DFT results

Compound	Space group	Case	Theory	Result
Mn2BaF6	P-31m	(11-20) slab, 2 F termination above F	r2SCAN+U	shift of the outer F atoms toward the vacuum, relative to the slab midplane -0.22 Å
VSiF6	R-3	(01-12) slab, F termination above 2 F	r2SCAN+U	shift of the outer F atoms toward the vacuum, relative to the slab midplane -0.04 Å
Sn2Zn2SbAs3	C2	(100) slab, a half-occupied layer of As termination above ZnSn	r2SCAN+rVV10	shift of the outer As atoms toward the vacuum, relative to the slab midplane 0.07 Å
SnHgAg2Te4	I-42m	(001) slab, a half-occupied layer of Ag termination above 2 Te	r2SCAN+rVV10	shift of the outer Ag atoms toward the vacuum, relative to the slab midplane -1.41 Å